Computed values

- omeiite (OsAs$_{2}$) (Pnnm): vdW-DF-cx+U volume of the conventional unit cell (Z = 2) 102.4 Å³
- tetragonal HfSc$_{5}$Ru$_{4}$Ni$_{2}$ (I4/mmm): MACE-MPA-0 (machine-learned potential) volume of the conventional unit cell (24 atoms) 395.1 Å³, volume per atom 16.46 Å³
- tetragonal ScAg$_{2}$Ga (P4/mmm): DFT-r2SCAN volume of the conventional unit cell (4 atoms) 73.98 Å³
- monoclinic Ag$_{2}$MgSiS$_{4}$ (Pc): r2SCAN+rVV10 volume of the conventional unit cell (Z = 2) 342.6 Å³
- monoclinic MgZn$_{5}$CdSe$_{7}$ (Cm): DFT-PBEsol volume of the conventional unit cell (Z = 2) 661.2 Å³, volume per atom 23.61 Å³
- tetragonal V$_{5}$Au$_{2}$Ge (I4/mcm): DFT-r2SCAN volume of the conventional unit cell (Z = 4) 490.9 Å³, volume per atom 15.34 Å³
- trigonal Zr$_{2}$PdCu$_{3}$Al$_{2}$ (P3m1): DFT-r2SCAN volume of the conventional unit cell 126.2 Å³, number of atoms in the cell 8
- monoclinic ZrV$_{2}$Mo$_{3}$ (P2/m): DFT-PBEsol volume of the conventional unit cell 91.78 Å³, number of formula units Z 1